r²SCAN predicts that rhombohedral Y4Cu3In (space group R-3m) has an energy above hull of 54 meV/atom, a cohesive energy of 4.12 eV/atom, a states at Fermi level of 0.66 per eV per atom, an unenhanced Sommerfeld coefficient of 12.48 mJ/(mol K²) and a density of 6.15 g/cm³.
r2SCAN+rVV10 predicts that monoclinic La4NBrCl4 (space group C2/m) has an energy above hull of 53 meV/atom, a cohesive energy of 5.07 eV/atom, a states at Fermi level of 0.08 per eV per atom, an unenhanced Sommerfeld coefficient of 1.8 mJ/(mol K²) and a density of 4.80 g/cm³.
r2SCAN+rVV10 predicts that orthorhombic rubidium cadmium bromide (RbCdBr3) (space group Pnma) has an isochoric heat capacity (50 K) of 73.5 J/(mol K), an isochoric heat capacity (100 K) of 106.5 J/(mol K), an isochoric heat capacity (200 K) of 119.5 J/(mol K), an isochoric heat capacity (298 K) of 122.5 J/(mol K), an isochoric heat capacity (600 K) of 124.0 J/(mol K) and an isochoric heat capacity (1000 K) of 124.5 J/(mol K).
PBEsol+DMFT predicts that CrIr5 (space group Amm2) has an electronic heat capacity coefficient γ of 13.842 mJ/(mol K²).
r²SCAN gives W2Fe21B6 (space group Fm-3m) an energy above hull of 53 meV/atom, a cohesive energy of 5.32 eV/atom, a states at Fermi level of 0.43 per eV per atom, an unenhanced Sommerfeld coefficient of 29.6 mJ/(mol K²), a density of 8.81 g/cm³ and a formation energy with spin-orbit coupling of -0.111 eV/atom.
PBEsol+DMFT gives rutile vanadium dioxide (VO2) (space group P4_2/mnm) an electronic heat capacity coefficient γ of 20.586 mJ/(mol K²).
r2SCAN+rVV10 gives monoclinic Mn2TaS6 (space group C2/m) an energy above hull of 30 meV/atom, a cohesive energy of 4.66 eV/atom, a states at Fermi level of 0.19 per eV per atom, an unenhanced Sommerfeld coefficient of 4.05 mJ/(mol K²), a density of 4.58 g/cm³ and a formation energy with spin-orbit coupling of -0.910 eV/atom.
r²SCAN gives L21 Ni2VAl an isochoric heat capacity (50 K) of 26.0 J/(mol K), an isochoric heat capacity (100 K) of 56.0 J/(mol K), an isochoric heat capacity (200 K) of 82.8 J/(mol K), an isochoric heat capacity (298 K) of 91.2 J/(mol K), an isochoric heat capacity (600 K) of 97.6 J/(mol K) and an isochoric heat capacity (1000 K) of 98.8 J/(mol K).
r²SCAN predicts that hexagonal Pd6Ge2Si (space group P-62m) has an energy above hull of 0.0 meV/atom, a cohesive energy of 4.71 eV/atom, a states at Fermi level of 0.21 per eV per atom, an unenhanced Sommerfeld coefficient of 4.50 mJ/(mol K²) and a density of 10.2 g/cm³.
r²SCAN gives orthorhombic Sc2Ru5B4 (space group Pbam) an energy above hull of 0.0 meV/atom, a cohesive energy of 6.53 eV/atom, a states at Fermi level of 0.25 per eV per atom, an unenhanced Sommerfeld coefficient of 6.4 mJ/(mol K²) and a density of 8.36 g/cm³.
r²SCAN predicts that tetragonal Ta2Ni9Ge (space group P4/mmm) has an energy above hull of 54 meV/atom, a cohesive energy of 5.39 eV/atom, a states at Fermi level of 0.69 per eV per atom, an unenhanced Sommerfeld coefficient of 19.7 mJ/(mol K²), a density of 11.35 g/cm³ and a formation energy with spin-orbit coupling of -0.260 eV/atom.
r²SCAN gives Sm2O2Te (space group I4/mmm) an isochoric heat capacity (50 K) of 36.5 J/(mol K), an isochoric heat capacity (100 K) of 65.0 J/(mol K), an isochoric heat capacity (200 K) of 94.5 J/(mol K), an isochoric heat capacity (298 K) of 108.0 J/(mol K), an isochoric heat capacity (600 K) of 120.0 J/(mol K) and an isochoric heat capacity (1000 K) of 123.0 J/(mol K).
PBEsol+DMFT gives trigonal RbMoTeO6 (space group P312) (-1% strain applied along the [0001] axis) an electronic heat capacity coefficient γ of 7.515 mJ/(mol K²).
r²SCAN gives Ca3ScIn4 (space group P4/mmm) an energy above hull of 20 meV/atom, a cohesive energy of 3.04 eV/atom, a states at Fermi level of 0.44 per eV per atom, an unenhanced Sommerfeld coefficient of 8.24 mJ/(mol K²) and a density of 4.87 g/cm³.
r2SCAN+rVV10 predicts that tetragonal Ga2BiAs (space group P-4m2) has an energy above hull of 68 meV/atom, a cohesive energy of 3.07 eV/atom, a states at Fermi level of 0.007 per eV per atom, an unenhanced Sommerfeld coefficient of 0.068 mJ/(mol K²), a density of 6.57 g/cm³ and a formation energy with spin-orbit coupling of -0.136 eV/atom.
a learned potential, quasi-harmonic to first order, at constant pressure, without any electrons' part, on a structure that the potential relaxed and DFT didn't gives CrGeO4 (space group I41md) a heat capacity at constant pressure at 300 K by a learned potential of 104.4 J/(mol K).
r²SCAN gives Cu11Sb3 a volume change on forming from the elements of -11.3 %, a heat of formation of 114.8 kJ/mol, an energy above competing phases of 115 kJ/mol, a Young's modulus of 103 GPa, a bulk modulus of 119 GPa and a shear modulus of 38 GPa.
PBEsol+DMFT predicts that cubic Ti6In2O(111) (space group Fm-3m) (d_slab = 4.8 Å) has an electronic heat capacity coefficient γ of 58.824 mJ/(mol K²).
r²SCAN predicts that La6Pd2Ga (space group Immm) has an energy above hull of 44 meV/atom, a cohesive energy of 4.36 eV/atom, a states at Fermi level of 0.92 per eV per atom, an unenhanced Sommerfeld coefficient of 19.53 mJ/(mol K²) and a density of 6.78 g/cm³.
r2SCAN+U predicts that triclinic AgCu2IrCl8 (space group P-1) has an energy above hull of 49 meV/atom, a states at Fermi level of 0.52 per eV per atom, an unenhanced Sommerfeld coefficient of 14.6 mJ/(mol K²), a density of 4.34 g/cm³ and a formation energy with spin-orbit coupling of -0.675 eV/atom.
r²SCAN predicts that VCo3 (space group Pm-3m) has an energy above hull of 42 meV/atom, a cohesive energy of 4.75 eV/atom, a states at Fermi level of 0.66 per eV per atom, an unenhanced Sommerfeld coefficient of 6.20 mJ/(mol K²) and a density of 8.73 g/cm³.
r²SCAN gives Ca2BiO2(AsO4) (space group Cmc21) a vibrational entropy (50 K) of 20 J/(mol K), a vibrational entropy (100 K) of 64 J/(mol K), a vibrational entropy (200 K) of 152 J/(mol K), a vibrational entropy (298 K) of 223 J/(mol K), a vibrational entropy (600 K) of 374 J/(mol K) and a vibrational entropy (1000 K) of 496 J/(mol K).
r²SCAN predicts that tetragonal Sm2ReO5 (space group P4/n) has an isochoric heat capacity (50 K) of 30.4 J/(mol K), an isochoric heat capacity (100 K) of 72.8 J/(mol K), an isochoric heat capacity (200 K) of 129.6 J/(mol K), an isochoric heat capacity (298 K) of 158.4 J/(mol K), an isochoric heat capacity (600 K) of 187.2 J/(mol K) and an isochoric heat capacity (1000 K) of 195.2 J/(mol K).
GGA-PBEsol predicts that orthorhombic lanthanum silver oxysulfide (LaAgOS) (space group Cmme) has a mean linear thermal expansion coefficient at 300 K of 11.82 10⁻⁶/K, a mean Grüneisen parameter at 300 K of 1.418, a heat capacity at constant pressure at 300 K of 91.28 J/(mol K) and an entropy at 298.15 K of 128.20 J/(mol K).
PBEsol+DMFT gives cubic PtRhSi (space group F-43m) an electronic heat capacity coefficient γ of 2.376 mJ/(mol K²).
PBEsol+DMFT gives rhombohedral CdRhCl6 (space group R-3) an electronic heat capacity coefficient γ of 25.568 mJ/(mol K²).
r²SCAN predicts that monoclinic NbPd4Cu (space group C2/m) has an energy above hull of 32 meV/atom, a cohesive energy of 4.76 eV/atom, a states at Fermi level of 0.48 per eV per atom, an unenhanced Sommerfeld coefficient of 6.78 mJ/(mol K²) and a density of 10.92 g/cm³.
r²SCAN predicts that rhombohedral YZr3Zn4 (space group R-3m) has an energy above hull of 48 meV/atom, a cohesive energy of 3.67 eV/atom, a states at Fermi level of 0.63 per eV per atom, an unenhanced Sommerfeld coefficient of 12.00 mJ/(mol K²) and a density of 6.72 g/cm³.
r²SCAN gives hexagonal ZrPdGa (space group P6_3/mmc) an energy above hull of 46 meV/atom, a cohesive energy of 4.98 eV/atom, a states at Fermi level of 0.47 per eV per atom, an unenhanced Sommerfeld coefficient of 3.33 mJ/(mol K²) and a density of 8.66 g/cm³.
PBEsol+DMFT gives orthorhombic VTiSi4 (space group F222) an electronic heat capacity coefficient γ of 5.712 mJ/(mol K²).
r²SCAN gives tetragonal CoIrGe4 (space group P4/mmm) an energy above hull of 71 meV/atom, a cohesive energy of 4.66 eV/atom, a states at Fermi level of 0.40 per eV per atom, an unenhanced Sommerfeld coefficient of 5.64 mJ/(mol K²), a density of 9.41 g/cm³ and a formation energy with spin-orbit coupling of -0.092 eV/atom.
r²SCAN gives La3ScS6 (space group Pnnm) an isochoric heat capacity (50 K) of 60 J/(mol K), an isochoric heat capacity (100 K) of 145 J/(mol K), an isochoric heat capacity (200 K) of 213 J/(mol K), an isochoric heat capacity (298 K) of 232 J/(mol K), an isochoric heat capacity (600 K) of 245 J/(mol K) and an isochoric heat capacity (1000 K) of 248 J/(mol K).